* Hg4CdO5 (P1): HSE06+D3 total magnetic moment 0.00 μB per formula unit
* BaMgF4 (barium magnesium tetrafluoride) (No. 36): r2SCAN+rVV10 total spin moment per formula unit 0.00 μB
* MgNi2(BO3)2 (No. 58): r2SCAN+U total magnetic moment 0.00 μB per formula unit
* Zn3(BO3)(PO4) (zinc borate phosphate) (No. 33): DFT-r2SCAN total spin moment 0.00 μB per formula unit